DFT results

| Crystal | Symmetry | System | Functional | Remark | Result |
|---|---|---|---|---|---|
| Co6Sn5B2 | P-62m | - | r2SCAN | - | incompressibility 159 GPa |
| Mn3SnBr8 | R-3m | - | r²SCAN+U+rVV10 | - | m_e* 2.70 mₑ |
| BaAu2GeSe2S2 | C2 | - | r²SCAN + SOC | The undoped crystal's own electrons and holes change the coefficient by 10 μV/K or more up to 10¹⁸ per cm³ at 900 K, and the second set's often at heavier doping and lower temperature too. Those values hang on the gap, and on giving electrons and holes the same relaxation time. r2SCAN usually makes a gap too narrow. HSE06 gives these bands a gap of 1.38 eV | intrinsic charge-carrier density (n_i, 600 K) 4.6e+15 per cm³; intrinsic charge-carrier density (n_i, 900 K) 1.9e+17 per cm³ |
| Sr2ZrTiO6 | P4/mmm | on the lattice of Ba2ZrTiO6 | DD-r²SCANH | - | calculated minimum direct band gap 4.063 eV; median ħω of optical transitions 9.155 eV |
| pyrochlore Gd2Sn2O7 (110)/rhombohedral InF3 (10-14) | - | - | r²SCAN+rVV10 | - | ideal work of separation (W_sep) 1.85 J m⁻²; smallest cross-interface atomic separation 2.02 Å |
| Rb2KBi2Cl9 | P321 | - | r²SCAN+rVV10 | - | energy above the ground-state hull 44 meV per atom; cohesion energy 3.10 eV/atom; calculated density 3.50 g/cm3; ΔE_f with SOC -1.652 eV/atom |
| åkermanite-type Sr2CuSi2O7 | - | - | r2SCAN | - | in-plane (ab) hole effective mass 8.8 mₑ |
| Ba9Bi3N2 | P-3m1 | - | r²SCAN+rVV10 | - | ħω_p 2.57 eV; Fermi velocity v_F (rms) 4.23 ×10⁵ m/s; ρ_0 × λ 32.7 ×10⁻¹⁶ Ω m²; ω_p,min 2.36 eV; largest intraband plasma frequency 2.66 eV; resistivity–mean free path product along the best axis 29.9 ×10⁻¹⁶ Ω m² |
| Ti6Ru7Al16 | Fm-3m | neutral Ru vacancy (site 2 of 2), 29-atom cell, from the pure elements | PET-OMat-S (machine-learned potential) | - | defect formation enthalpy ΔH_f 2.0 eV |
| Ag2AlBS4 | I-4 | - | HSE06 | - | calculated bandgap 3.2 eV |
| Ga2Al3N3P2 | R3m | - | r2SCAN | - | unit cell dimension a 3.399 Å; c-axis length 42.60 Å; calculated density 3.791 g/cm3; nearest-neighbor distance averaged over all atoms 2.002 Å |
| Pb2MgSSe2 | Imm2 | +1.5% uniaxial strain along [100] | HSE06 | - | calculated minimum direct band gap 1.710 eV |
| Sb2InSn | P4/mmm | -3% biaxial strain in the (001) plane | r²SCAN-L | - | average of the two in-plane principal stresses (tension taken as positive) -5.190 GPa |
| VSnPt2S8 | P3m1 | - | PBEsol+DMFT | - | largest local d moment surviving at long times in the paramagnet 1.087 μ_B; maximum instantaneous local moment of a d shell 1.979 μ_B; effective mass enhancement 1.877 |
| BaLaCuTiO6 | Pmma | - | r2SCAN | - | m_e* (DOS) 2.9 mₑ; conduction-band effective DOS at 300 K 1.2e+20 per cm³; splitting between the lowest CB and the next like-spin CB 0.00 eV; hole effective mass m_p* 0.88 mₑ; density-of-states mass m_d* for holes 3.1 mₑ; VB effective density of states at 300 K 1.4e+20 per cm³ |
| Zr3GeP | Cmcm | - | PBEsol | - | θ_D from the mean sound velocity 325.4 K |